{"formula": "trigonal SrTaSbO6", "sg": "P312, #149", "xc": "HSE06 hybrid DFT", "volume of the unit cell (Z = 1) [Å³]": 131.4}
{"formula": "hexagonal YRu3Si2", "sg": "P6/mmm, #191", "xc": "PET-MAD-S 1.6 (machine-learned potential)", "volume of the unit cell (Z = 1) [Å³]": 95.14, "volume per atom [Å³]": 15.86}
{"formula": "SrIrNiB2", "sg": "I-4m2", "xc": "r²SCAN+rVV10", "volume of the unit cell (10 atoms) [Å³]": 147.2, "volume per atom [Å³]": 14.72}
{"formula": "monoclinic B2NP", "sg": "Cm, #8", "xc": "GFN1-xTB (tight binding)", "volume of the unit cell [Å³]": 78.61, "number of atoms in the cell": 8}
{"formula": "monoclinic MnCr3Co4Ge4", "sg": "C2/m, #12", "xc": "DFT (PBEsol)", "volume of the unit cell [Å³]": 283.2, "number of formula units Z": 2}
{"formula": "rhombohedral AgIn4", "sg": "R-3m, #166", "xc": "DFT (PBEsol)", "volume of the unit cell (hexagonal axes) [Å³]": 350.8, "number of formula units Z": 3, "volume per atom [Å³]": 23.38}
{"formula": "monoclinic Gd5Si2BO13", "sg": "Pm, #6", "xc": "r2SCAN meta-GGA", "volume of the unit cell [Å³]": 512.4, "number of formula units Z": 2, "volume per atom [Å³]": 12.20}
{"formula": "monoclinic Mn2NiP2O8", "sg": "P2_1/c, #14", "xc": "PBE+U", "volume of the unit cell (26 atoms) [Å³]": 316.9}
{"formula": "hexagonal BaAgBi", "sg": "P6_3/mmc, #194", "xc": "r²SCAN+D3(BJ)", "volume of the unit cell [Å³]": 195.7, "number of formula units Z": 2}
{"formula": "GaMoO3", "sg": "P63/mmc", "xc": "r²SCAN+U", "volume of the unit cell (Z = 2) [Å³]": 112.2, "volume per atom [Å³]": 11.22}
{"formula": "antifluorite Li2Se", "sg": "Fm-3m, #225", "xc": "AM05", "volume of the unit cell (12 atoms) [Å³]": 213.7}
{"formula": "monoclinic LaGaSe2", "sg": "P2_1, #4", "xc": "PBE0", "volume of the unit cell (8 atoms) [Å³]": 200.6, "volume per atom [Å³]": 25.07}
{"formula": "cubic ScNiCuAl", "sg": "F-43m, #216", "xc": "MACE-MPA-0 (machine-learned potential)", "volume of the unit cell [Å³]": 231.3, "number of formula units Z": 4}
{"formula": "InGa2BAs4", "sg": "Pmm2", "xc": "DFT (PBEsol)", "volume of the unit cell (8 atoms) [Å³]": 171.0, "volume per atom [Å³]": 21.38}
{"formula": "antiperovskite Mg3NSb", "xc": "optB88-vdW", "volume of the unit cell [Å³]": 84.84, "number of formula units Z": 1}
{"formula": "Sc2Te", "sg": "P63mc", "xc": "HSE06 hybrid DFT", "volume of the unit cell (6 atoms) [Å³]": 156.9, "volume per atom [Å³]": 26.16}